Computed values

formula & symmetry & theory & result \\
\hline
LaY2Ga2 & Fmmm & DFT-r2SCAN & unit cell volume 550.5 Å³; number of formula units Z 4 \\
La3GeSeS & C2 & PET-OMAD-S (machine-learned potential) & unit cell volume 329.3 Å³; number of formula units Z 2 \\
tetragonal Al1 B1 P2 & P4̄m2, no. 115 & SevenNet-l3i5 (machine-learned potential) & unit cell volume 59.45 Å³; number of formula units Z 1 \\
anticotunnite cesium sulfide & - & DFT-PBE & unit cell volume (12 atoms) 507.6 Å³; volume per atom 42.30 Å³ \\